Computed values

C6H9N7O3 (P-1, triclinic); r²SCAN+rVV10; E above hull: 277 meV per atom; E_coh: 4.59 eV/atom; ρ: 1.68 g/cm³
calcium magnesium silicide (CaMgSi) (P-62m, hexagonal); DFT (r2SCAN); E above hull: 13 meV per atom; E_coh: 3.31 eV/atom; ρ: 2.26 g/cm³
Na6O(AsO4)Cl (F-43m, cubic); DFT (r2SCAN); E above hull: 19 meV per atom; E_coh: 3.67 eV/atom; ρ: 2.54 g/cm³
C13H20BNO2 (P-1, triclinic); r²SCAN+rVV10; E above hull: 149 meV per atom; E_coh: 4.68 eV/atom; ρ: 1.31 g/cm³
BiSc(PO4)2 (P-3m1, trigonal); DFT (r2SCAN); E above hull: 93 meV per atom; E_coh: 5.52 eV/atom; ρ: 4.72 g/cm³; spin-orbit-corrected formation energy per atom: -2.486 eV/atom
C5H9O4PS (Pna21, orthorhombic); r²SCAN+rVV10; E above hull: 205 meV per atom; E_coh: 4.43 eV/atom; ρ: 1.75 g/cm³
K2NiNp3O12 (C2/m); DFT (r2SCAN); E above hull: 83 meV per atom; E_coh: 5.47 eV/atom; ρ: 5.61 g/cm³; spin-orbit-corrected formation energy per atom: -2.549 eV/atom
Cs4UO2(PO4)2 (P42/nmc, tetragonal); DFT (r2SCAN); E above hull: 0.0 meV per atom; E_coh: 5.22 eV/atom; ρ: 4.96 g/cm³; spin-orbit-corrected formation energy per atom: -2.681 eV/atom
melanothallite (Cu2OCl2); r²SCAN+U; E above hull: 0.0 meV per atom; ρ: 4.03 g/cm³ [experiment: density 4080 kg/m³, or 4.08 g/cm³]
BaLaAuTe3 (Pnma, orthorhombic); r²SCAN+rVV10; E above hull: 6 meV per atom; E_coh: 4.49 eV/atom; ρ: 7.22 g/cm³; spin-orbit-corrected formation energy per atom: -1.515 eV/atom
NaTlPuBr6 (P-31c, trigonal); r²SCAN+U; E above hull: 21 meV per atom; ρ: 4.71 g/cm³
TlBeInF4 (P21/m, monoclinic); DFT (r2SCAN); E above hull: 20 meV per atom; E_coh: 4.28 eV/atom; ρ: 5.76 g/cm³; spin-orbit-corrected formation energy per atom: -2.569 eV/atom
KCuHgS2 (P2/c, monoclinic); r²SCAN+rVV10; E above hull: 49 meV per atom; E_coh: 3.01 eV/atom; ρ: 5.02 g/cm³; spin-orbit-corrected formation energy per atom: -0.622 eV/atom
LuAg2ScO4 (P-3m1, trigonal); DFT (r2SCAN); E above hull: 18 meV per atom; E_coh: 5.65 eV/atom; ρ: 7.06 g/cm³
C6H16Ag2Cl4N2 (P21/c, monoclinic); r²SCAN+rVV10; E above hull: 81 meV per atom; E_coh: 3.87 eV/atom; ρ: 2.47 g/cm³
Zn4MnS5 (P3m1, trigonal); DFT (r2SCAN); E above hull: 9 meV per atom; E_coh: 3.39 eV/atom; ρ: 3.97 g/cm³